{"compound": "MgHg2S3", "space_group": "Imm2", "method": "r2SCAN + spin-orbit coupling", "remark": "The undoped crystal's own electrons and holes change the coefficient by 10 μV/K or more up to 10¹⁸ per cm³ at 900 K, and the second set's often at heavier doping and lower temperature too. Those values hang on the gap, and on giving electrons and holes the same relaxation time. r2SCAN usually makes a gap too narrow. HSE06 gives these bands a gap of 1.53 eV", "intrinsic electrical conductivity divided by the relaxation time at 600 K [×10¹⁸ per Ω m s]": 0.00045, "intrinsic electrical conductivity divided by the relaxation time at 900 K [×10¹⁸ per Ω m s]": 0.019}
{"compound": "BiSc3S6", "space_group": "P2_1/m, #11", "method": "r2SCAN + spin-orbit coupling", "σ/τ (undoped, best-conducting axis, 900 K) [×10¹⁸ per Ω m s]": 0.00067, "σ_2/τ (undoped, 900 K) [×10¹⁸ per Ω m s]": 0.00038, "σ_3/τ (undoped, 900 K) [×10¹⁸ per Ω m s]": 0.00016}
{"compound": "InMo3Se3", "space_group": "P6_3/m, #176", "method": "HSE06 + spin-orbit coupling", "intrinsic electrical conductivity divided by the relaxation time at 300 K [×10¹⁸ per Ω m s]": 64, "intrinsic electrical conductivity divided by the relaxation time at 600 K [×10¹⁸ per Ω m s]": 73, "intrinsic electrical conductivity divided by the relaxation time at 900 K [×10¹⁸ per Ω m s]": 74}
{"compound": "Cu2ZnGeSe2S2", "space_group": "Fmm2, #42", "method": "r2SCAN + spin-orbit coupling", "remark": "The undoped crystal's own electrons and holes change the coefficient by 10 μV/K or more up to 10¹⁸ per cm³ at 600 K and up to 10¹⁹ at 900 K, and the second set's often at heavier doping and lower temperature too. Those values, of which some even have their sign reversed, hang on the gap, and on giving electrons and holes the same relaxation time. r2SCAN usually makes a gap too narrow. HSE06 gives these bands a gap of 1.13 eV", "intrinsic electrical conductivity divided by the relaxation time at 300 K [×10¹⁸ per Ω m s]": 0.00059, "intrinsic electrical conductivity divided by the relaxation time at 600 K [×10¹⁸ per Ω m s]": 0.081, "intrinsic electrical conductivity divided by the relaxation time at 900 K [×10¹⁸ per Ω m s]": 0.58}
{"compound": "SrZnAsF", "space_group": "P4/nmm, #129", "method": "r2SCAN + spin-orbit coupling", "remark": "The undoped crystal's own electrons and holes change the coefficient by 10 μV/K or more up to 10¹⁸ per cm³ at 900 K, and the second set's often at heavier doping and lower temperature too. Those values hang on the gap, and on giving electrons and holes the same relaxation time. r2SCAN usually makes a gap too narrow. HSE06 gives these bands a gap of 1.42 eV", "undoped electrical conductivity over relaxation time along the a axis at 600 K [×10¹⁸ per Ω m s]": 0.00076, "undoped electrical conductivity over relaxation time along the a axis at 900 K [×10¹⁸ per Ω m s]": 0.034, "c-axis electrical conductivity per relaxation time σ/τ of the undoped material at 600 K [×10¹⁸ per Ω m s]": 2.6e-05, "c-axis electrical conductivity per relaxation time σ/τ of the undoped material at 900 K [×10¹⁸ per Ω m s]": 0.00086}
{"compound": "SmH3", "space_group": "P-3c1", "method": "HSE06 hybrid DFT", "intrinsic electrical conductivity divided by the relaxation time at 300 K [×10¹⁸ per Ω m s]": 0.00023, "intrinsic electrical conductivity divided by the relaxation time at 600 K [×10¹⁸ per Ω m s]": 0.040, "intrinsic electrical conductivity divided by the relaxation time at 900 K [×10¹⁸ per Ω m s]": 0.28}
{"compound": "BeAlB", "space_group": "F-43m, #216", "method": "r2SCAN + spin-orbit coupling", "remark": "The undoped crystal's own electrons and holes change the coefficient by 10 μV/K or more up to 10²⁰ per cm³ at 300 K, up to 10²⁰ at 600 K and up to 10²⁰ at 900 K, and the second set's often at heavier doping and lower temperature too. Those values hang on the gap, and on giving electrons and holes the same relaxation time. r2SCAN can close a real gap. HSE06 gives these bands a gap of 0.24 eV", "intrinsic electrical conductivity divided by the relaxation time at 300 K [×10¹⁸ per Ω m s]": 3.4, "intrinsic electrical conductivity divided by the relaxation time at 600 K [×10¹⁸ per Ω m s]": 9.1, "intrinsic electrical conductivity divided by the relaxation time at 900 K [×10¹⁸ per Ω m s]": 16}
{"compound": "ScCuSi", "space_group": "P-62m", "method": "r2SCAN + spin-orbit coupling", "remark": "The undoped crystal's own electrons and holes change the coefficient by 10 μV/K or more up to 10²¹ per cm³ at 300 K, up to 10²¹ at 600 K and up to 10²¹ at 900 K, and the second set's often at heavier doping and lower temperature too. Those values, of which some even have their sign reversed, hang on the overlap, and on giving electrons and holes the same relaxation time. r2SCAN can close a real gap. HSE06 gives these bands no gap", "intrinsic electrical conductivity divided by the relaxation time at 300 K [×10¹⁸ per Ω m s]": 97, "intrinsic electrical conductivity divided by the relaxation time at 600 K [×10¹⁸ per Ω m s]": 96, "intrinsic electrical conductivity divided by the relaxation time at 900 K [×10¹⁸ per Ω m s]": 98}
{"compound": "Ba4ZrN4", "space_group": "P-1", "method": "r2SCAN + spin-orbit coupling", "remark": "The undoped crystal's own electrons and holes change the coefficient by 10 μV/K or more up to 10¹⁸ per cm³ at 900 K, and the second set's often at heavier doping and lower temperature too. Those values hang on the gap, and on giving electrons and holes the same relaxation time. r2SCAN usually makes a gap too narrow", "intrinsic electrical conductivity divided by the relaxation time at 600 K [×10¹⁸ per Ω m s]": 2.1e-05, "intrinsic electrical conductivity divided by the relaxation time at 900 K [×10¹⁸ per Ω m s]": 0.0025}
{"compound": "SeS2", "space_group": "C2, #5", "method": "r2SCAN + spin-orbit coupling", "intrinsic electrical conductivity divided by the relaxation time at 900 K [×10¹⁸ per Ω m s]": 0.00038}
{"compound": "CdGa4As4Se", "space_group": "R3m", "method": "r2SCAN + spin-orbit coupling", "remark": "The undoped crystal's own electrons and holes change the coefficient by 10 μV/K or more up to 10¹⁸ per cm³ at 900 K, and the second set's often at heavier doping and lower temperature too. Those values hang on the gap, and on giving electrons and holes the same relaxation time. r2SCAN usually makes a gap too narrow. HSE06 gives these bands a gap of 1.04 eV", "undoped electrical conductivity over relaxation time along the a axis at 600 K [×10¹⁸ per Ω m s]": 0.0054, "undoped electrical conductivity over relaxation time along the a axis at 900 K [×10¹⁸ per Ω m s]": 0.080, "c-axis electrical conductivity per relaxation time σ/τ of the undoped material at 600 K [×10¹⁸ per Ω m s]": 0.0040, "c-axis electrical conductivity per relaxation time σ/τ of the undoped material at 900 K [×10¹⁸ per Ω m s]": 0.060}
{"compound": "ZrP2", "space_group": "Pnma", "method": "HSE06 + spin-orbit coupling", "undoped electrical conductivity over relaxation time along the a axis at 300 K [×10¹⁸ per Ω m s]": 140, "undoped electrical conductivity over relaxation time along the a axis at 600 K [×10¹⁸ per Ω m s]": 140, "undoped electrical conductivity over relaxation time along the a axis at 900 K [×10¹⁸ per Ω m s]": 140, "undoped electrical conductivity over relaxation time along the b axis at 300 K [×10¹⁸ per Ω m s]": 130, "undoped electrical conductivity over relaxation time along the b axis at 600 K [×10¹⁸ per Ω m s]": 130, "undoped electrical conductivity over relaxation time along the b axis at 900 K [×10¹⁸ per Ω m s]": 130}